First-principles data

r2SCAN meta-GGA predicts that Ni2SrGeP (I4mm) has a P-site V_zz of 5.25 ×10²¹ V/m² and a (V_xx − V_yy)/V_zz at the P site of 0.00.
r2SCAN meta-GGA predicts that Al2Pt7Ba3 (R-3m) has an Al-site V_zz of -2.80 ×10²¹ V/m², a (V_xx − V_yy)/V_zz at the Al site of 0.00, an Al quadrupolar coupling constant C_Q (absolute value) of 9.92 MHz and a highest ν_NQR(Al) of 2.98 MHz.
r2SCAN meta-GGA gives RuSnRhO6 (P4_2nm) a Rh-site V_zz of -6.41 ×10²¹ V/m², a (V_xx − V_yy)/V_zz at the Rh site of 0.61, a Sn-site V_zz of 8.13 ×10²¹ V/m², a (V_xx − V_yy)/V_zz at the Sn site of 0.12, a Ru-site V_zz of 16.5 ×10²¹ V/m² and a (V_xx − V_yy)/V_zz at the Ru site of 0.13.
r2SCAN+rVV10 gives NaPbSI (R3m) a S-site V_zz of -2.63 ×10²¹ V/m², a (V_xx − V_yy)/V_zz at the S site of 0.00, a S quadrupolar coupling constant C_Q (absolute value) of 4.41 MHz, a highest ν_NQR(S) of 2.20 MHz, an I-site V_zz of 15.8 ×10²¹ V/m² and a (V_xx − V_yy)/V_zz at the I site of 0.00.
r2SCAN meta-GGA gives NiPdCu2 (P4/mmm) a Ni-site V_zz of -7.22 ×10²¹ V/m², a (V_xx − V_yy)/V_zz at the Ni site of 0.00, a Ni quadrupolar coupling constant C_Q (absolute value) of 28.3 MHz, a highest ν_NQR(Ni) of 14.1 MHz, a Pd-site V_zz of 0.50 ×10²¹ V/m² and a (V_xx − V_yy)/V_zz at the Pd site of 0.00.
r2SCAN+rVV10 predicts that Pb2AgKI6 (R3) has a K-site V_zz of 0.34 ×10²¹ V/m², a (V_xx − V_yy)/V_zz at the K site of 0.00, a K quadrupolar coupling constant C_Q (absolute value) of 0.496 MHz, a highest ν_NQR(K) of 0.248 MHz, an Ag-site V_zz of -0.046 ×10²¹ V/m² and a (V_xx − V_yy)/V_zz at the Ag site of 0.00.
r2SCAN meta-GGA gives AlRu4Hf5 (P4/mmm) an Al-site V_zz of -0.14 ×10²¹ V/m², a (V_xx − V_yy)/V_zz at the Al site of 0.00, an Al quadrupolar coupling constant C_Q (absolute value) of 0.501 MHz and a highest ν_NQR(Al) of 0.150 MHz.
r2SCAN meta-GGA predicts that cubic double perovskite TaScSr2O6 has a Sr-site V_zz of 0.00 ×10²¹ V/m², a Sc-site V_zz of 0.00 ×10²¹ V/m², a Ta-site V_zz of 0.00 ×10²¹ V/m², an O-site V_zz of -0.76 ×10²¹ V/m², a (V_xx − V_yy)/V_zz at the O site of 0.00 and an O quadrupolar coupling constant C_Q (absolute value) of 0.469 MHz.
r2SCAN+rVV10 gives Li2InAlTe4 (I-4) an In-site V_zz of -0.04 ×10²¹ V/m², a (V_xx − V_yy)/V_zz at the In site of 0.00, an In quadrupolar coupling constant C_Q (absolute value) of 0.743 MHz, a highest ν_NQR(In) of 0.124 MHz, an Al-site V_zz of 0.23 ×10²¹ V/m² and a (V_xx − V_yy)/V_zz at the Al site of 0.00.
r2SCAN meta-GGA predicts that V2EuO6 (C2/m) has a V-site V_zz of -3.62 ×10²¹ V/m², a (V_xx − V_yy)/V_zz at the V site of 0.60, a V quadrupolar coupling constant C_Q (absolute value) of 4.55 MHz and a highest ν_NQR(V) of 0.938 MHz.
r2SCAN+U predicts that WMnPb2O6 (Fm-3m) has a Pb-site V_zz of 0.00 ×10²¹ V/m², a Mn-site V_zz of -0.008 ×10²¹ V/m², a (V_xx − V_yy)/V_zz at the Mn site of 0.00, a Mn quadrupolar coupling constant C_Q (absolute value) of 0.067 MHz, a highest ν_NQR(Mn) of 0.020 MHz and a W-site V_zz of -0.037 ×10²¹ V/m².
r2SCAN meta-GGA predicts that Mn2Fe2NiIrAl2 (P-4m2) has a Mn-site V_zz of -2.75 ×10²¹ V/m², a (V_xx − V_yy)/V_zz at the Mn site of 0.79, a Mn quadrupolar coupling constant C_Q (absolute value) of 21.9 MHz, a highest ν_NQR(Mn) of 6.00 MHz, a Ni-site V_zz of -1.63 ×10²¹ V/m² and a (V_xx − V_yy)/V_zz at the Ni site of 0.64.